Computed values

| Crystal | Symmetry | System | Method | Remark | Result |
|---|---|---|---|---|---|
| TiHfSi | P-62m, No. 189 | - | DFT (r2SCAN) | - | second-order elastic constant C11 286 GPa; second-order elastic constant C12 75.8 GPa; second-order elastic constant C13 109 GPa; second-order elastic constant C33 207 GPa; second-order elastic constant C44 119 GPa |
| (11-22)-oriented SnIn2 surface | P-3m1, No. 164 | - | r²SCAN+rVV10 | perhaps lowered by a distortion | surface energy 0.39 J m-2 |
| La3WO6(BO3) | P63 | - | hybrid DFT (HSE06) | - | calculated band gap 4.96 eV |
| AgNO3 | R3c, No. 161 | Ag monovacancy, in equilibrium with the phases into which the crystal would decompose | r²SCAN with HSE06 band edges | further charges may be stable | energy of defect formation with the Fermi level at the gap centre 0.25 eV |
| Li2NaBrI2 | I4/mmm, No. 139 | at 4 GPa | DFT (r2SCAN) | - | ε(0) 9.0 |
| Ta2S8At | I422, No. 97 | - | r²SCAN+rVV10 | - | per-atom electron population of the occupied Ta(5d) states 3.8; per-atom electron population of the occupied S(3p) states 4.2; occupied S 3p band center relative to the Fermi level -4.09 eV; per-atom electron population of the occupied At(6p) states 5.2; occupied At 6p band center relative to the Fermi level -1.14 eV |
| In2PdSc6 | P-62m, No. 189 | - | DFT (r2SCAN) | - | cell volume per atom 22.8 Å³ per atom |
| LiBaScSb2 | I-4m2 | - | hybrid DFT (HSE06) | - | effective mass of electrons 0.33 mₑ |
| SnZn2 | Imm2, No. 44 | - | DFT (r2SCAN) | - | hyperbolic bandwidth 0.00 eV; absorptive part ε2 of the interband dielectric function averaged from 800 to 2500 nm 74 |
| Rb3P6N11 | P4132, No. 213 | - | DFT (r2SCAN) | - | mean Bader atomic volume of rubidium 27.7 Å^3; mean Bader atomic volume of phosphorus 3.4 Å^3; mean Bader atomic volume of nitrogen 17.0 Å^3 |
| V6O5F19 | Cm, No. 8 | - | r²SCAN+U+rVV10 and HSE06 | - | largest thickness-shear coupling k² 44.5 %; maximum clamped-film piezoelectric constant e31,f 1.47 C m⁻²; maximum thin-film energy harvesting figure of merit 13.7 GPa |
| SnSe2O6 | P21/c, No. 14 | +2.4% biaxial strain in the (100) plane | DFT (r2SCAN) | - | frequency of the lowest Γ-point optical mode (negative values denote imaginary frequencies) 24.63 cm-1 |